TiV2RuN4 in P-3m1
functional: SevenNet-0 (machine-learned potential)
lowest optical phonon at the zone centre (negative if imaginary): -172.2 cm⁻¹

R-3m LiRhO2(0001) on F-43m GaP(110)
functional: r²SCAN+rVV10
work of separation: 0.490 J/m²
shortest distance across: 2.49 Å
interface dipole: -1.18 eV

Ge$_2$HfNi$_4$Sc$_2$Si$_2$ in Immm, orthorhombic
functional: r2SCAN
shear modulus: 101 GPa
Young's modulus: 250 GPa
Poisson ratio: 0.23
density: 7.43 g/cm³
hydrostatic bulk modulus: 156 GPa
universal anisotropy index: 0.06

Al$_4$Ni$_2$TaTi in Pmm2, orthorhombic
functional: PBEsol
elastic Debye temperature: 378.8 K

B$_3$F$_2$LiNd$_6$O$_{13}$ in C2/c, monoclinic
functional: r2SCAN
hole mass (along c): 7.3 m_e
hole mass (normal to the bc plane): 21 m_e
hole mass (along b): 27 m_e

Ga$_2$SSe$_2$ in Cm, monoclinic, H$_\text{i}^{0}$ defect, 30-atom cell, from the pure elements
functional: PBEsol
defect formation energy: 0.86 eV

CaLaCuGa, (110) film, about 10 Å thick, with Mg for the outermost Ca
functional: HISS
density of states within about 0.2 eV of the Fermi level: 0.409 states/eV per atom

Br$_6$NaPaRb in P$\bar{3}$1c, trigonal
functional: r²SCAN+rVV10 shifted to the HSE06 gap
refractive index at long wavelengths: 1.67
electronic permittivity: 2.77
refractive index at 589 nm: 1.69
birefringence at long wavelengths: 0.004
birefringence at 589 nm: 0.004
Abbe number: 39

BLiRaS$_3$ in P2$_1$/c, monoclinic
functional: r2SCAN
theoretical band gap: 2.62 eV

amorphous Co40Fe35Nb17Ta8
functional: r2SCAN
remark: a learned potential made the glass
density: 9.386 g/cm³
mean coordination: 12.6
mean bond length: 2.657 Å
formation energy: 0.0842 eV/atom

NaAg4Br5 in I4/mmm, +0.8% biaxial strain in the (001) plane
functional: GFN1-xTB (tight binding)
lowest optical phonon at the zone centre (negative if imaginary): 15.48 cm⁻¹

F-43m ZnS(110) on Pm-3m SrTiO3(100), fit 3
functional: r²SCAN+rVV10
work of separation: 0.600 J/m²
shortest distance across: 2.05 Å
interface dipole: 1.35 eV

Ag$_2$Ba$_2$Se$_2$Te in C2/m, monoclinic
functional: r²SCAN+rVV10
elastic constant (C46): 0.6 GPa

AuBaGeZn$_2$ in I4mm, tetragonal, In$_\text{Au}$ defect, 1 in 5
functional: PBEsol+D3(BJ)
remark: doubtful: it includes the strain energy of another functional's geometry
substitution energy: 0.48 eV

C$_{10}$H$_{20}$Cl$_2$N$_2$O$_2$Si$_2$ in P2$_1$/c, monoclinic
functional: r²SCAN+rVV10
mean Bader basin volume (N): 10.7 Å³
mean Bader basin volume (H): 6.6 Å³
mean Bader basin volume (Si): 4.4 Å³
mean Bader basin volume (C): 10.3 Å³
mean Bader basin volume (O): 15.6 Å³
mean Bader basin volume (Cl): 33.3 Å³

monoclinic Ba$_2$BiO$_6$Sb, Sb$_\text{Bi}$ defect
functional: r²SCAN with HSE06 band edges
remark: further charges may be stable
zero phonon line (electron capture at charge +1): 1.60 eV
relaxation energy (electron capture at charge +1): 0.74 eV
mean phonon energy (electron capture at charge +1): 57 meV
lower bound on the Huang Rhys factor (electron capture at charge +1): 13.0
classical barrier to nonradiative capture (electron capture at charge +1): 0.25 eV
emission peak if radiative (electron capture at charge +1): 0.86 eV

La$_4$RuTe$_3$ in P2/c, monoclinic
functional: r²SCAN+rVV10
electrons per atom (filled shells, Te 5s): 1.6
band centre from the Fermi level (filled shells, Te 5s): -11.75 eV
electrons per atom (filled shells, Te 5p): 4.5
band centre from the Fermi level (filled shells, Te 5p): -3.47 eV

TaV5Rh2 in P-4m2, +2% biaxial strain in the (001) plane, other dimensions held
functional: r2SCAN
mean distance to the nearest neighbour: 2.501 Å
shortest distance from Rh to its first shell of neighbours: 2.701 Å
longest distance from Rh to its first shell of neighbours: 2.762 Å

CoO$_8$P$_2$SrZn in P$\bar{1}$, triclinic
functional: r²SCAN+U
bulk modulus: 89 GPa

WZn2Ag in P4/mmm
functional: LDA
density of states within about 0.2 eV of the Fermi level: 0.303 states/eV per atom

magnesium telluride in P4/nmm, tetragonal
functional: r²SCAN+rVV10
hole mass (in the ab plane): 0.89 m_e
hole mass (along c): 0.41 m_e

Ca3Cr3(PO4)4 in P-1, (100) surface, ending in Ca over O, from the bulk band edges
functional: r²SCAN+U
surface ionization energy: 3.79 eV

NaMoSeS in P-1
functional: HSE06
theoretical least direct gap: 1.25 eV
theoretical band gap with spin-orbit coupling: 1.23 eV

La$_3$PuS$_4$ in C2/m, monoclinic
functional: r2SCAN
states at Fermi level with spin-orbit coupling: 0.58 per eV per atom

YCuGa5 in P4/mmm
functional: r²SCAN-L
volume: 18.0 Å³/atom

Ba2RhPdBi4 in Amm2
functional: r²SCAN+rVV10
elastic constant (C11): 97.7 GPa
elastic constant (C12): 40.4 GPa
elastic constant (C13): 51.7 GPa
elastic constant (C22): 73.7 GPa
elastic constant (C23): 36.9 GPa
elastic constant (C33): 92.3 GPa

BaPt$_2$Zn$_4$ in P4$_2$/mnm, tetragonal
functional: r2SCAN
field gradient Vzz (Ba): -10.7 ×10²¹ V/m²
field gradient's asymmetry (Ba): 0.62
quadrupole coupling size (Ba): 61.2 MHz
highest NQR line (Ba): 32.5 MHz
field gradient Vzz (Zn): 6.78 ×10²¹ V/m²
field gradient's asymmetry (Zn): 0.33

La4Bi3 in I-43d, (110) surface, ending in half a plane of La over Bi
functional: r²SCAN+rVV10
work function: 2.73 eV

La$_4$O$_{12}$Zr$_3$ in P1, triclinic, Cl$_\text{O}$ defect, site 1a at 0.66 0.49 0.18
functional: HSE06
transition level above valence band (+1/0): 4.36 eV
transition level below conduction band (+1/0): 1.11 eV
transition level above valence band (0/-1): 4.75 eV
transition level below conduction band (0/-1): 0.73 eV

MgVSiO5 in P1
functional: r²SCAN+U and HSE06
static permittivity: 13.7

CaPd3Ge2 in C2/m
functional: r2SCAN
states at the Fermi level: 0.42 per eV per atom

Al$_4$CoIrNi$_2$ in I4mm, tetragonal
functional: r2SCAN
density: 8.139 g/cm³
mean distance to the nearest neighbour: 2.468 Å
lattice constant a: 4.003 Å
lattice constant c: 12.13 Å
mean distance from the Co site to its 14 nearest neighbours: 2.648 Å